Simulation summary

Crystal	Space group	Case	observed	Method	Remark	Result
Cd2Te3O8	C2/c	(001) slab	-	DFT-r2SCAN	-	surface ionization energy 6.47 eV
PbO (plumbous oxide)	Pmn21	-	-	r²SCAN+rVV10	-	lowest optical phonon at the zone centre (negative if imaginary) 54.31 cm⁻¹
Zr2YTe3	Imm2	-	-	r²SCAN+rVV10	the magnetic order is undecided	largest atomic moment 0.17 μB; magnetisation 0.04 T; size of the spin polarisation at Fermi level 21 %; lead of parallel spins over the best other order 1 meV per magnetic atom
Zr5Ga	P4/mmm	-	-	DFT-r2SCAN	-	unscreened plasma energy of free electrons 4.25 eV; least unscreened plasma energy over polarisations 3.19 eV; lowest plasmon 16.48 eV; plasmonic quality −ε1/ε2 at 633 nm 0.25; sunlight absorbed by an opaque piece 38 %; daylight through a 10 nm film 23 %
CaZnSn	P63/mmc	electrons	-	HSE06 + spin-orbit coupling	-	highest power factor over relaxation time (300 K) 19 ×10¹⁰ W/(m K² s); highest power factor over relaxation time (600 K) 61 ×10¹⁰ W/(m K² s); highest power factor over relaxation time (900 K) 100 ×10¹⁰ W/(m K² s)
SrNi2Si2N	I4/mmm	+2% uniaxial strain along [100]	-	PBEsol+DMFT	-	largest lasting moment of a d shell in the paramagnet 0.054 μB; largest instantaneous moment of a d shell 0.974 μB; mass enhancement of the quasiparticles 1.168
AgNi3Co4	P2/m	-	-	OFR2	doubtful: it includes the strain energy of another functional's geometry	formation energy 0.17 eV/atom
Pt (platinum)	P63/mmc	-	Pt (phase not stated): band gap = 0 eV (a metal, no gap)	DFT-r2SCAN	-	calculated band gap with spin-orbit coupling 0.00 eV
InSeF	C2/m	sheet, 1 layer	-	PET-MAD-S 1.6+D3(BJ) (machine-learned potential)	-	cleavage energy 0.27 J/m2
ZrSiO4 (zirconium(IV) silicate)	I41/amd	N_O-Al_Si complex	-	PBE0	the host may rearrange around Al_Si–N_O(+2)	binding energy (positive if they attract) (Al_Si(-1) + N_O(+3) → Al_Si–N_O(+2)) 3.18 eV
Pd2Mg4Ca	P42/mnm	-	-	DFT-r2SCAN	-	states at the Fermi level per eV per atom of its element (Ca 3d) 0.47; states at the Fermi level per eV per atom of its element (Pd 4d) 0.11
V10BaS16	P-1	-	-	DFT-r2SCAN	-	formation energy -1.33 eV/atom
AlLiAs2O7	C2	-	-	DFT-r2SCAN	-	electron Frohlich coupling 2.26; electron polaron binding 160 meV; electron polaron mass 0.74 m_e; hole Frohlich coupling 6.46; mean longitudinal polar phonon 68 meV
IrY6S5	C2/m	(131) slab	-	DFT-r2SCAN	-	work function 2.84 eV
MgSrBaSb2	Cmc21	T = 600 K	-	r²SCAN+rVV10	-	frequency below which heat is carried (50%) 35 cm-1; frequency below which heat is carried (90%) 87 cm-1
Hf2Ti3Nb3C4	P3m1	neutral Hf-on-Nb antisite (site 1 of 3), 48-atom cell	-	DFT-HSE06	-	density of states within about 0.4 eV of the Fermi level 0.487 states/eV per atom
Ni14MnSb	P4/mmm	-	-	DFT-r2SCAN	-	site moments (Mn) 3.64 μB
YTlTe2	R3m	-	-	DFT-HSE06	-	lowest optical phonon at the zone centre (negative if imaginary) 41.17 cm⁻¹
AlIr2TiY	I-4m2	-	-	DFT-r2SCAN	-	shear modulus 26.9 GPa; Young's modulus 76.4 GPa; Poisson ratio 0.42; density 9.89 g/cm³; hydrostatic bulk modulus 152 GPa; universal anisotropy index 1.1
NpSr2KCl8	Pmmm	-	-	r²SCAN+rVV10	-	calculated least direct gap 1.90 eV; calculated band gap with spin-orbit coupling 1.75 eV
Ca2GeO4	Pnma	-	-	r²SCAN with HSE06 band edges	only lower bounds	p type limit above valence band 0.96 eV; n type limit below conduction band 0.23 eV
Ca2CrN3	P-1	at 300 K	-	DFT-r2SCAN	-	frequency below which heat is carried in 100 nm grains (50%) 102 cm-1; frequency below which heat is carried in 100 nm grains (90%) 263 cm-1
NaLiTeSe3	P21/m	-	-	r²SCAN+rVV10	-	electron density of states mass 0.28 m_e; effective density of conduction states at 300 K 3.8e+18 per cm³; distance to the next conduction band 0.61 eV; hole mass 1.2 m_e; hole density of states mass 5.3 m_e; effective density of valence states at 300 K 3.1e+20 per cm³
Sc2Hf3Ir3Cu2Sn2Sb3	Imm2	(051) surface	-	DFT-r2SCAN	may be polar	surface energy 1.70 J/m2
HfNiRh2	P4/mmm	-	-	DFT-r2SCAN	-	permittivity at 633 nm (ε1) 11; permittivity at 633 nm (ε2) 15
MgCdTi2O6	R3	-	-	DFT-HSE06	-	calculated least direct gap 5.00 eV
C9H12ClN	P-1	-	-	r²SCAN+rVV10	-	field gradient Vzz (N) -2.34 ×10²¹ V/m²; field gradient's asymmetry (N) 0.15; quadrupole coupling size (N) 1.16 MHz; highest NQR line (N) 0.911 MHz; field gradient Vzz (Cl) -0.89 ×10²¹ V/m²; field gradient's asymmetry (Cl) 0.87
Tl2Te (thallous telluride)	P-3m1	-	Tl2Te (C2/c): cohesive energy = 2.22 eV per atom (heats of formation)	r²SCAN+rVV10	-	density 8.60 g/cm³; energy above competing phases 27 meV/atom; cohesive energy 2.72 eV/atom
ScFeO3	Pnma	-	-	DFT-r2SCAN	-	volume 10.2 Å³/atom
Cu2SrS2	Fddd	-	-	r²SCAN shifted to the HSE06 gap	-	refractive index at long wavelengths 2.64; electronic permittivity 6.94; refractive index at 589 nm 2.93; birefringence at long wavelengths 0.154; birefringence at 589 nm 0.186; onset of direct absorption at 1 per μm 2.15 eV
Ti4Ba2O9F2	C2/m	small electron polaron	-	DFT-r2SCAN	-	trapping energy 0.30 eV; level below conduction band 1.10 eV; distortion energy 0.80 eV
In2SbGaAlAs5	Cm	-	-	MACE-MPA-0 (machine-learned potential)	-	formation energy -0.17 eV/atom